Computed values

Formula	Space group	Case	Theory	Remark	Result
TaZn2Al	P4/mmm	-	DFT (r2SCAN)	-	N(EF) 0.20 per eV per atom
AgHfCl6	C2/m	-	r²SCAN+rVV10 shifted to the HSE06 gap	-	static refractive index n(0) 2.08; electronic contribution to the dielectric constant 4.34; real refractive index (589 nm) 2.10; long-wavelength birefringence 0.437; birefringence at 589 nm 0.689; direct-transition absorption onset at α = 1 × 10⁴ cm⁻¹ 1.49 eV
KLi2AsS4	I-42m	-	hybrid DFT (HSE06)	-	lowest zone-center optical phonon frequency (negative if imaginary) 85.58 cm-1
CuPd2O3	Cccm	(011) surface plane	r²SCAN+rVV10	-	γ_surf 1.7 J m⁻²
CrRu2	P63/mmc	(10-10) surface plane, 14.2 Å film	DFT (LDA)	doubtful: it includes the strain energy of another functional's geometry	γ_surf 3.5 J m⁻²
NaLi2NpBr8	P-1	-	r²SCAN+rVV10 shifted to the HSE06 gap	-	calculated energy difference ΔE (absorption onset minus band gap) 0.10 eV; direct-transition absorption onset at α = 10 × 10⁴ cm⁻¹ 2.03 eV; linear absorption coefficient (direct transitions, 589 nm) 14 per μm; limiting efficiency of a 0.5-micrometre-thick solar cell based on the direct absorption spectrum 29.7 %
Ba2Ir7O18	P-1	-	DFT (r2SCAN)	-	Bader partial charge averaged over Ba sites 1.68 e; Bader partial charge averaged over Ir sites 1.93 e; Bader partial charge averaged over O sites -0.94 e
Na2LiInF6	P21/c	-	DFT (r2SCAN)	-	cell volume per atom 12 Å³/atom